First-principles data

With LDA, we obtain for Ga1 Li1 Mo1 Os1 (#216) a unit cell volume (Z = 4) of 212.3 Å³.
With HSE06+D3, we obtain for Fe3Al (Fm-3m) a unit-cell volume (Z = 4) of 195.8 Å³ and a volume per atom of 12.24 Å³.
Calculations on Ga4 La1 Ni2 Rh1 (#166) with r²SCAN yield a unit cell volume (hexagonal axes, 24 atoms) of 398.9 Å³.
With r²SCAN, we obtain for Au1 Pd1 Zr4 (#97) a cell volume (Z = 2) of 247.7 Å³ and a volume per atom of 20.64 Å³.
With r2SCAN+rVV10, we obtain for Al1 Li1 P2 Se6 (#5) a unit-cell volume of 461.2 Å³ and a number of formula units Z of 2.
Calculations on As2 Ga5 P2 Sb1 (#160) with PET-OMAD-S (machine-learned potential) yield a unit cell volume (hexagonal axes) of 680.5 Å³ and a number of formula units Z of 3.
Calculations on LiS8 (C2/m) with rVV10 yield a unit cell volume of 385.7 Å³, a number of atoms in the cell of 18 and a volume per atom of 21.43 Å³.
With vdW-DF3-opt1, we obtain for CsTlY2Se4 (P-6m2) a cell volume V (Z = 1) of 236.8 Å³.
With PET-MAD-S 1.6 (machine-learned potential), we obtain for Ga2 In1 N3 (#44) a volume of the conventional unit cell (Z = 2) of 151.8 Å³ and a volume per atom of 12.65 Å³.
With MACE-MPA-0 (machine-learned potential), we obtain for Ni1 Pt2 Si4 Ti1 (#6) a cell volume V (8 atoms) of 116.9 Å³.
With r²SCAN, we obtain for Al1 F5 Mn1 (#71) a cell volume V of 170.1 Å³, a number of formula units Z of 2 and a volume per atom of 12.15 Å³.
Calculations on Al1 Mo5 Nb4 (#123) with GGA-PBEsol yield a cell volume V (Z = 1) of 160.8 Å³.
With r²SCAN, we obtain for L12 PtCu3 a volume of the unit cell of 50.03 Å³ and a number of atoms in the cell of 4.
Calculations on Si5 Sn3 (#1) with GGA-PBE yield a unit cell volume of 206.9 Å³ and a number of formula units Z of 1.
With r²SCAN, we obtain for C1 Mg1 Sc3 (#65) a cell volume of 397.3 Å³ and a number of formula units Z of 4.
Calculations on Mg2 Nb1 O3 (#164) with GGA-PBEsol yield a unit cell volume (Z = 1) of 57.85 Å³.
Calculations on NiCrReO6 (P-421m) with r2SCAN+U yield a unit cell volume (Z = 2) of 186.7 Å³.
With r²SCAN, we obtain for Al1 Ge2 Mg1 Rb2 (#51) a unit cell volume of 395.9 Å³ and a number of atoms in the cell of 12.
With GGA-PBE, we obtain for Hf1 O8 Zr3 (#1) a conventional cell volume of 143.3 Å³, a number of formula units Z of 1 and a volume per atom of 11.94 Å³.
Calculations on Ag3 Br1 Se3 Te1 (#160) with r²SCAN yield a unit cell volume (hexagonal axes, 24 atoms) of 685.6 Å³.
Calculations on Pt1 Si1 Ti1 (#62) with GGA-PBE yield a volume of the unit cell of 179.8 Å³ and a number of atoms in the cell of 12.
With GGA-PBEsol, we obtain for CuAu-ordered InGaSb2 a volume of the conventional unit cell (4 atoms) of 126.2 Å³ and a volume per atom of 31.54 Å³.
With r2SCAN+rVV10, we obtain for Cu2 Sn1 Te4 Tl2 (#72) a unit cell volume (36 atoms) of 1066 Å³.
With BEEF-vdW, we obtain for Pd1 S4 Se2 Ta2 (#12) a unit cell volume (18 atoms) of 402.5 Å³ and a volume per atom of 22.36 Å³.
Calculations on H6 K1 Mg1 Rh1 (#216) with mBEEF yield a volume of the unit cell (Z = 4) of 385.0 Å³.
Calculations on Cu1 S1 Sc2 (#63) with r²SCAN yield a unit cell volume of 283.8 Å³ and a number of atoms in the cell of 16.
Calculations on Sc2SnSb (R-3m) with HSE yield a volume of the conventional unit cell (hexagonal axes, 12 atoms) of 303.6 Å³.
Calculations on Se3 Te1 Zn4 (#25) with Stillinger-Weber (force field) yield a cell volume V of 194.2 Å³, a number of atoms in the cell of 8 and a volume per atom of 24.27 Å³.
With PET-MAD-S 1.6 (machine-learned potential), we obtain for HfNbMo2 (P2/m) a unit cell volume (Z = 1) of 69.90 Å³.
Calculations on Au1 Cu2 Li1 (#119) with r²SCAN yield a cell volume of 105.1 Å³, a number of atoms in the cell of 8 and a volume per atom of 13.14 Å³.
With AM05, we obtain for Au1 Zn1 Zr2 (#47) a volume of the conventional unit cell (4 atoms) of 73.42 Å³.
With r²SCAN, we obtain for Ge3 N8 Si3 (#6) a volume of the conventional unit cell (14 atoms) of 158.9 Å³ and a volume per atom of 11.35 Å³.